Computed values

1L-W0.25Mo0.75Se2/1L-MoTeSe
functional: r2SCAN+rVV10
binding energy E_b: 17.37 meV Å⁻²
interlayer spacing: 3.525 Å
interface dipole: -0.028 eV

1L-SnSe/1L-PtSSe
functional: r2SCAN+rVV10
binding energy E_b: 20.4 meV Å⁻²
interlayer spacing: 3.26 Å
interface dipole: -0.197 eV